Calculated properties

Co2Pd2Ni (I4mm) by r²SCAN (remark: another spin order may be lower) -> total magnetic moment 5.04 μB/formula unit
TlAgMn2Br6 (C2/c) by r2SCAN+U+rVV10 -> magnetic moment 0.00 μB/formula unit
CaPtIn4 (Cmcm) by r²SCAN -> magnetic moment 0.00 μB/formula unit
MnSnGe (I4mm) by HSE (remark: another spin order may be lower) -> net magnetisation per formula unit 3.42 μB
Ra12CaAu7 (R-3) by r²SCAN -> net magnetisation per formula unit 0.00 μB
Na2ZnAc2S5 (P63mc) by r2SCAN+rVV10 -> net magnetisation per formula unit 0.00 μB
K8Rh3O8 (C2/m) by r²SCAN -> magnetic moment 1.00 μB/formula unit
TiMnSn (Cmmm) by r²SCAN -> magnetic moment 2.47 μB per formula unit